{"formula": "Mn2SbCd", "sg": "P-6m2", "xc": "DFT (PBE)", "volume of the conventional unit cell (4 atoms) [Å³]": 84.15, "volume per atom [Å³]": 21.04}
{"formula": "Sc₂Fe₃Si", "sg": "P6₃/mmc", "xc": "DFT (PBEsol)", "volume of the conventional unit cell [Å³]": 162.4, "number of formula units Z": 2}
{"formula": "Fe₂Pt", "sg": "R32", "xc": "vdW-DF", "volume of the conventional unit cell (hexagonal axes, Z = 6) [Å³]": 253.9}
{"formula": "zinc dibromide (ZnBr₂)", "sg": "P3₁21", "xc": "DFT (r2SCAN)", "volume of the conventional unit cell (Z = 3) [Å³]": 275.8}
{"formula": "ZrB8", "sg": "R-3m", "xc": "DFT (r2SCAN)", "volume of the conventional unit cell (hexagonal axes) [Å³]": 878.0, "number of atoms in the cell": 108}
{"formula": "CoNi₇Si₂Ge₂", "sg": "Pm", "xc": "DFT (r2SCAN)", "volume of the conventional unit cell [Å³]": 133.1, "number of formula units Z": 1, "volume per atom [Å³]": 11.09}
{"formula": "Mo3Ge", "sg": "P4/mmm", "xc": "DFT (r2SCAN)", "volume of the conventional unit cell [Å³]": 60.87, "number of atoms in the cell": 4}
{"formula": "LaGa₂", "sg": "Fd-3m", "xc": "DFT (r2SCAN)", "volume of the conventional unit cell [Å³]": 519.5, "number of formula units Z": 8}
{"formula": "ZnHg₂STe₂", "sg": "P3m1", "xc": "SG4", "volume of the conventional unit cell [Å³]": 175.1, "number of atoms in the cell": 6, "volume per atom [Å³]": 29.19}
{"formula": "Ga2AsSb", "sg": "P3m1", "xc": "PBE+D3", "volume of the conventional unit cell [Å³]": 106.3, "number of formula units Z": 1}
{"formula": "NbTi₃O₈", "sg": "C2/m", "xc": "PET-MAD-S 1.6 (machine-learned potential)", "volume of the conventional unit cell (Z = 2) [Å³]": 258.8}
{"formula": "Cd2Te3O8", "sg": "C2/c", "xc": "DFT (r2SCAN)", "volume of the conventional unit cell [Å³]": 907.9, "number of atoms in the cell": 52}